* Mg3GaO (Pm-3m): WC (remark: without LO-TO splitting) highest Γ-point phonon frequency 390 cm⁻¹
* yttrium iridium silicide (Y2IrSi2) (#12): PBEsol formation energy -1.0 eV/atom
* magnesium tantalum oxide (Mg4Ta2O9) (#176): HSE06+BSE (remark: doubtful: differences from other cells or methods may come from unequal k-meshes, smearings or other settings) binding energy Eb of the lowest-energy direct exciton 0.951 eV
* Ba2Zn3As2O2 (I4/mmm): HSE06 with spin–orbit coupling thermoelectric power of the undoped crystal at 600 K -355 μV/K, thermoelectric power of the undoped crystal at 900 K -261 μV/K
* La6RhZn5 intermetallic (#71): r2SCAN La–Rh nearest-neighbor distance 3.07 Å, La–Zn nearest-neighbor distance 3.16 Å
* magnesium cadmium selenide (MgCdSe2) (#115), under biaxial strain of -2.4% in the (001) plane: r2SCAN lattice constant a 4.176 Å, cell length c 6.209 Å, density ρ 4.518 g cm⁻³, ⟨dNN⟩ 2.581 Å, minimum first-shell distance around Se 2.560 Å, longest Se bond length in the first coordination shell 2.645 Å
* manganese iron cyclotetraphosphate (#15): r²SCAN+U largest sphere-integrated spin magnetic moment 4.23 Bohr magnetons, energy of the lowest competing magnetic order relative to the lowest altermagnetic order -2.9 meV per magnetic atom
* BaIn8 intermetallic (#139): r2SCAN unscreened Drude ħω_p 5.17 eV, lowest bare plasma energy over all polarisations 4.61 eV, energy of the lowest plasmon mode 10.63 eV, negative of the ratio of the real to the imaginary part of the permittivity at 633 nm 1.0, total solar absorptance of an opaque surface 21 %, visible light transmittance of a 10 nm film 13 %